DFT results

rutile TaO2 [P42/mnm] by CHGNet 0.3.0 (machine-learned potential) => unit cell volume 71.90 Å³, number of atoms in the cell 6
C6MoNbW4 [P-6m2, No. 187] by PET-MAD-S 1.6 (machine-learned potential) => unit cell volume (Z = 1) 128.3 Å³